Calculated properties

Calculations on Mg migration by the interstitial mechanism in MgCd7Te8 (F-43m) (charge: 2, path: the easiest) with HSE06 on a learned potential's paths yield a migration energy of 0.67 eV.
With r2SCAN+rVV10 with HSE06 band edges, we obtain for Fm-3m Ba2MgWO6(100) on Pnma LaYO3(100) a valence-band offset (Ba$_2$MgWO$_6$ minus LaYO$_3$) of -0.319 eV and a conduction-band offset (Ba$_2$MgWO$_6$ minus LaYO$_3$) of -2.39 eV.
Calculations on Ag4Br3F2 (C2/c) with r²SCAN yield a net magnetization of 0.00 μB/atom.
Calculations on Hg$_2$MnTi$_2$S$_6$ (C2/m, monoclinic) with r2SCAN+rVV10 yield a local magnetic moment on Mn of 2.88 Bohr magnetons and a local magnetic moment on Ti of -0.08 Bohr magnetons.
Calculations on BaPtRhO$_6$ (P312, trigonal) with r²SCAN yield a rate of change of the band gap with pressure of -1.7 meV/GPa, a calculated dE_g/d ln V of 0.16 eV, a calculated rate of change of the minimum vertical gap with the natural logarithm of volume of -0.20 eV, a d ln μ/d ln V of the magnetic moment μ of 0.18 and a bulk modulus under hydrostatic loading of 93.7 GPa.
Calculations on the rock-salt MgO(100)/orthorhombic KAuO$_2$(010) interface with r2SCAN+rVV10 with HSE06 band edges yield a valence-band offset (MgO minus KAuO$_2$) of -1.53 eV and a conduction-band offset (MgO minus KAuO$_2$) of 2.27 eV.
With r²SCAN, we obtain for post-titanite CaGe$_2$O$_5$ (T/K = 600) an upper cut-off frequency enclosing 50% of the integrated spectral thermal conductivity κ(ω) of 81 cm^-1 and an upper cut-off frequency enclosing 90% of the integrated spectral thermal conductivity κ(ω) of 237 cm^-1.
With r2SCAN+rVV10, we obtain for RbTl2In3Cl6 (C2/m) an average Rb Bader charge of 0.85 e, an average Tl Bader charge of 0.72 e, an average In Bader charge of 0.78 e and an average Cl Bader charge of -0.77 e.
Calculations on RhTi2Se6 (C2/m) with r2SCAN+rVV10 yield a CIELAB lightness L* of 70, a redness (a*) of -2, a color parameter b* of 2 and a metric chroma C*$_{ab}$ of 3.
With r2SCAN and r2SCAN+rVV10, we obtain for Ba$_4$In$_2$Te$_2$S$_5$ (P4/mbm, tetragonal) a static dielectric constant ε$_0$ of 13.4.
Calculations on pure-silica chabazite (SiO2) (R-3m) with r²SCAN yield a convex hull distance ΔE$_{hull}$ of 21 meV per atom, a cohesive energy per atom of 6.45 eV per atom and a ρ$_{calc}$ of 1.51 g cm⁻³. In experiments on SiO2 (phase not stated), the density is 2.6 g/cm³ (not fused silica). In experiments on SiO2 (α-quartz, P3121), the cohesive energy is 1857 kJ/mol (298 K, atomisation enthalpy at 25 °C).
Calculations on Fe$_{13}$Ga$_3$ (Amm2, orthorhombic) with r²SCAN yield a bulk elastic modulus of 152 GPa.
With r2SCAN+rVV10, we obtain for Ba(OH)I·4H$_2$O (P$\bar{1}$, triclinic) a pressure coefficient dω/dp of the highest optical phonon of 2.4 cm-1/GPa, a Grüneisen parameter of the highest-frequency mode of 0.02, a lowest Grüneisen parameter among modes from 50 cm-1 upward of -0.78 and a B$_0$ of 28 GPa.
With r2SCAN+rVV10, we obtain for C4H4BrCsN2O3 (P21/c) a magnitude of the Br quadrupole coupling constant of 35.0 MHz and a position of the highest-frequency peak in the bromine NQR spectrum of 19.4 MHz.
With r²SCAN, we obtain for ScVN$_2$ (P6$_3$/mmc, hexagonal) a ρ$_{calc}$ of 5.31 g cm⁻³, an energy relative to the most stable decomposition products of 70 meV per atom and a cohesive energy per atom of 6.27 eV per atom.
Calculations on VCr$_2$C (Cmcm, orthorhombic) with r²SCAN yield a 1D u$_{rms}$(V) at 0 K of 0.040 Å, a 1D u$_{rms}$(Cr) at 0 K of 0.036 Å and a 1D u$_{rms}$(C) at 0 K of 0.055 Å.